1. Cs$_{3}$NaRe$_{6}$(CN)$_{6}$S$_{8}$ (space group Pmna): r²SCAN unit cell volume 1357 Å³, number of formula units Z 2, volume per atom 22.62 Å³
2. NiAu$_{2}$Zn$_{3}$ (space group P4/mmm): optB88-vdW unit cell volume (6 atoms) 88.96 Å³, volume per atom 14.83 Å³
3. RbPt$_{2}$RhS$_{6}$ (space group P$\bar{3}$1m): r²SCAN+rVV10 unit cell volume (Z = 1) 251.9 Å³
4. Y$_{2}$GeSi$_{2}$ (space group Immm): PBEsol unit cell volume 200.2 Å³, number of atoms in the cell 10, volume per atom 20.02 Å³
5. La$_{8}$RuRh$_{2}$Pd (space group P2/m): r²SCAN unit cell volume 399.5 Å³, number of formula units Z 1
6. HoMnPS (space group C2/m): r²SCAN+rVV10 unit cell volume 1338 Å³, number of formula units Z 16
7. Sn$_{4}$HgPbS$_{2}$Te$_{4}$ (space group Cm): N12 unit cell volume (24 atoms) 745.0 Å³
8. Mg$_{2}$Sc$_{2}$Te$_{5}$ (space group Cm): r²SCAN+rVV10 unit cell volume (Z = 8) 2102 Å³
9. RhAl$_{2}$In (space group I$\bar{4}$m2): SCAN unit cell volume 126.4 Å³, number of formula units Z 2
10. Bi$_{2}$MnTe$_{4}$ (space group R$\bar{3}$m): HSEsol unit cell volume (hexagonal axes) 654.1 Å³, number of formula units Z 3
11. Rh$_{2}$Al$_{2}$Bi (space group P$\bar{3}$m1): r²SCAN+rVV10 unit cell volume 1410 Å³, number of formula units Z 16
12. IrSi (space group P213): revPBE unit cell volume (8 atoms) 108.9 Å³
13. Pd2Cl3F5 (space group Cm): PBEsol unit cell volume (20 atoms) 316.1 Å³
14. Ge$_{2}$Bi$_{2}$Se$_{5}$ (space group Cm): r²SCAN unit cell volume (18 atoms) 507.1 Å³, volume per atom 28.17 Å³
15. Ti$_{4}$Al$_{3}$ (space group Cmmm): HSE06 unit cell volume 224.9 Å³, number of atoms in the cell 14
16. CeIrGa$_{3}$ (space group Fmm2): MACE-MPA-0 (machine-learned potential) unit cell volume (Z = 4) 387.9 Å³
17. Cs$_{2}$Pb$_{2}$Cl$_{3}$IBr$_{2}$ (space group Pmm2): MACE-MPA-0 (machine-learned potential) unit cell volume (10 atoms) 422.9 Å³
18. MoNi$_{3}$ (space group Pm$\bar{3}$n): OFR2 unit cell volume 93.30 Å³, number of formula units Z 2
19. β-Li$_{2}$SO$_{4}$ (space group P2$_{1}$/c): PBEsol unit cell volume 331.6 Å³, number of formula units Z 4
20. Ti$_{2}$Ta$_{3}$Nb$_{3}$ (space group Immm): PBEsol unit cell volume 276.6 Å³, number of formula units Z 2
21. CuAl$_{2}$PTe$_{2}$ (space group I$\bar{4}$m2): PBEsol unit cell volume (Z = 2) 294.9 Å³, volume per atom 24.58 Å³
22. MoPt2Au (space group P4/mmm): EAM (force field) unit cell volume 63.32 Å³, number of atoms in the cell 4
23. CoAl6 (space group Immm): MEAM (force field) unit cell volume 211.0 Å³, number of atoms in the cell 14
24. Cd$_{2}$PCl (space group Pna2$_{1}$): r²SCAN+rVV10 unit cell volume 434.9 Å³, number of atoms in the cell 16
25. BaPb$_{2}$Zr$_{3}$O$_{9}$ (space group C2): PBEsol unit cell volume (30 atoms) 436.9 Å³
26. Ir4P3N5 (space group P1): r²SCAN unit cell volume (Z = 1) 136.8 Å³
27. Ga$_{5}$SbAs$_{4}$ (space group I$\bar{4}$): r²SCAN unit cell volume 477.4 Å³, number of atoms in the cell 20
28. Ga$_{3}$AlPSb$_{3}$ (space group R3m): PET-OMAD-S (machine-learned potential) unit cell volume (hexagonal axes, 24 atoms) 634.9 Å³
29. I3 K2 Rb1 (space group P-3m1): vdW-DF2 unit cell volume 288.4 Å³, number of formula units Z 1
30. Sr3MnSi5O14 (space group P321): PBE+U unit cell volume 300.4 Å³, number of formula units Z 1
31. HfZnP (space group R$\bar{3}$m): r²SCAN+rVV10 unit cell volume (hexagonal axes) 310.9 Å³, number of atoms in the cell 18
32. Mg$_{3}$NiPd$_{2}$Ga$_{3}$ (space group P$\bar{6}$2m): SevenNet-0 (machine-learned potential) unit cell volume (9 atoms) 147.1 Å³